Computed values

Task: estimate the r2SCAN result for CaLaMg$_2$ (Fm$\bar{3}$m).
Answer: D$_{calc}$ 3.00 g/cm3, ΔE vs. competing phases -7 meV per atom, atomization energy per atom 2.48 eV atom⁻¹ and density of states at the Fermi level 1.01 per eV per atom

Task: estimate the PBE result for SrGa$_2$Se$_4$ (P4/nbm).
Answer: D$_{calc}$ 4.65 g/cm3 and atomization energy per atom 3.53 eV atom⁻¹

Task: estimate the r2SCAN+U result for Sr$_4$Fe$_2$O$_6$(CO$_3$) (Fmm2).
Answer: D$_{calc}$ 4.76 g/cm3 and ΔE vs. competing phases 9 meV per atom

Q: What does r2SCAN give for CrRhSb (Pnma)?
A: The D$_{calc}$ is 8.65 g/cm3, the atomization energy per atom is 4.07 eV atom⁻¹ and the density of states at the Fermi level is 0.303 per eV per atom.

Task: estimate the r2SCAN result for Sc$_7$Zr$_8$Al$_5$ (P4/m).
Answer: D$_{calc}$ 4.63 g/cm3, ΔE vs. competing phases 37 meV per atom, atomization energy per atom 4.85 eV atom⁻¹ and density of states at the Fermi level 1.02 per eV per atom

Task: estimate the r2SCAN+D4 result for Li$_2$P$_2$S$_6$ (C2/m).
Answer: D$_{calc}$ 2.17 g/cm3 and ΔE vs. competing phases 16 meV per atom

Q: What does r2SCAN give for ScMnP (P4/nmm)?
A: The D$_{calc}$ is 4.70 g/cm3, the ΔE vs. competing phases is 54 meV per atom, the atomization energy per atom is 4.62 eV atom⁻¹ and the density of states at the Fermi level is 0.33 per eV per atom.

Task: estimate the r2SCAN+rVV10 result for KPtSi2 (R-3m).
Answer: D$_{calc}$ 5.40 g/cm3, atomization energy per atom 4.51 eV atom⁻¹ and density of states at the Fermi level 0.62 per eV per atom